Computed values

crystal, space group, functional, result
orthorhombic Ca2PtP, No. 38, DFT-LDA, unit cell volume 173.3 Å³; number of formula units Z 2; volume per atom 21.66 Å³
rhombohedral ScBi2FeO6, No. 146, DFT (PBE), "unit cell volume (hexagonal axes, Z = 3) 407.3 Å³"
Li4Sr3Si2N6, C2/m, DFT (r2SCAN), unit cell volume 380.1 Å³; number of formula units Z 2
cubic Sr2TiRuO6, No. 225, SCAN+rVV10, unit cell volume 477.3 Å³; number of formula units Z 4
cubic Na3CuI4, No. 215, PET-MAD-S 1.6 (machine-learned potential), unit cell volume (Z = 1) 309.3 Å³; volume per atom 38.67 Å³
monoclinic LiScTiO4, No. 8, r2SCANh, unit cell volume 150.9 Å³; number of formula units Z 2; volume per atom 10.78 Å³
cubic Ba2PtTiO6, No. 225, r2SCAN+rVV10, unit cell volume 510.8 Å³; number of formula units Z 4; volume per atom 12.77 Å³
HfTi3O8, I4/mmm, DFT (PBE), unit cell volume 235.8 Å³; number of formula units Z 2